La3NiSi2 (Pnma, no. 62); r2SCAN; calculated VBM–CBM gap 0.00 eV
Br6Na3Sc (0001) surface (P-31c, no. 163), film thickness 12.9 Å; HSE12; calculated VBM–CBM gap 5.43 eV
AgAl2CuSe2Te2 (C2, no. 5); r²SCAN+rVV10; density 5.18 g cm⁻³; formation energy ΔEcp relative to the most competing phases 35 meV per atom; cohesive energy (E_coh) 3.68 eV/atom
Al2Ga2In (C2/m, no. 12); r2SCAN; worst-axis ρ0λ 17.4 ×10⁻¹⁶ Ω m²
Gd4NiGe3O13 (P63); r2SCAN; density 6.97 g cm⁻³; formation energy ΔEcp relative to the most competing phases 58 meV per atom; cohesive energy (E_coh) 5.99 eV/atom
CdHgTe2 (110) surface (I-42d, no. 122), film thickness 13.8 Å; PBEsol; surface EA 4.33 eV
AlAuTe2 (I-42d, no. 122); r2SCAN; density 6.64 g cm⁻³; formation energy ΔEcp relative to the most competing phases 40 meV per atom; cohesive energy (E_coh) 3.23 eV/atom
AgMgNiF6 (C2/c); r²SCAN+U; stiffness matrix element C44 33.5 GPa; stiffness matrix element C55 26.7 GPa; stiffness matrix element C66 34.4 GPa; stiffness matrix element C15 8.0 GPa; stiffness matrix element C25 -1.3 GPa; stiffness matrix element C35 8.2 GPa